{"compound": "millerite (NiS)", "space_group": "R3m", "measured": "NiS (phase not stated): Debye temperature 287 K (calorimetric, from heat capacity near 40 K, apparently counted per formula unit rather than per atom)", "method": "PET-OMAD-S (machine-learned potential)", "elastic constant C44 [GPa]": 58.52, "Voigt-Reuss-Hill Poisson ratio ν_VRH": 0.309, "polycrystalline longitudinal elastic wave velocity vl [km s⁻¹]": 6.299, "polycrystalline transverse sound velocity [km s⁻¹]": 3.311, "ΘD (elastic) [K]": 466.6}
{"compound": "Ag2BiBr6Na", "space_group": "R3, rhombohedral", "method": "PET-OMat-S (machine-learned potential)", "elastic constant C44 [GPa]": 4.30, "Voigt-Reuss-Hill Poisson ratio ν_VRH": 0.402, "polycrystalline longitudinal elastic wave velocity vl [km s⁻¹]": 2.424, "polycrystalline transverse sound velocity [km s⁻¹]": 0.981, "ΘD (elastic) [K]": 105.0}